Crystal; Symmetry; Functional; Nearest neighbours (Mn–S) [Å]; Nearest neighbours (Rb–S) [Å]
orthorhombic Mn3Rb2S4; Ibam, #72; r2SCAN+rVV10; 2.38; 3.41